Computed values

Task: estimate the r2SCAN result for the (001) surface of MgIr4ZnGa2 in P4/mmm (ending in half a plane of MgGa over 2 Ir).
Answer: work function Φ 3.83 eV

Q: What does r2SCAN give for a (100) film of Pd7In (about 8 Å thick)?
A: The work function Φ is 4.90 eV.

Task: estimate the r2SCAN result for the trigonal IrAl2O6(10-11) surface in P-31m, #162.
Answer: work function Φ 6.63 eV

Task: estimate the SOGGA result for the (001) surface of La3NiCu3 in C2/m (14.5 Å film).
Answer: work function Φ 2.95 eV

Q: What does r2SCAN give for the monoclinic Sn2HgCu5Te4Se4(1 0 -1) surface in P2, #3?
A: The work function Φ is 5.07 eV.

Task: estimate the r2SCAN result for the tetragonal Ni2La3P2N3(1 0 3) surface in I4/mmm, #139 (top layer La, then Ni).
Answer: work function Φ 2.70 eV

Task: estimate the HSE06 result for the tetragonal PtCoSr2O6(1 0 0) surface in I4/m, #87 (film thickness 7.9 Å) (remark: doubtful: the run may have ended in a false, metastable or unconverged electronic or spin state).
Answer: work function Φ 5.44 eV

Q: What does r2SCAN give for the orthorhombic ZnHf4N2(0 2 3) surface in Cmcm, #63?
A: The work function Φ is 3.52 eV.

Q: What does r2SCAN give for the hexagonal InCuLa(11-21) surface in P-62m, #189 (top layer a half layer of CuIn, then 2 Cu)?
A: The work function Φ is 3.39 eV.

Task: estimate the r²SCAN+rVV10 result for the orthorhombic HfTe5(0 1 0) surface in Cmcm, #63.
Answer: work function Φ 4.52 eV

Task: estimate the r²SCAN+rVV10 result for the tetragonal Zr2N(1 0 1) surface in P4_2/mnm, #136.
Answer: work function Φ 3.15 eV

Task: estimate the HSEsol result for a two-dimensional crystal of rhombohedral TaBSe in R-3m, #166 (1 layer thick) (remark: doubtful).
Answer: work function Φ 4.85 eV